compound	symmetry	functional	volume [Å³ per atom]
rhombohedral Mg3SeO6	R-3	r2SCAN	10.2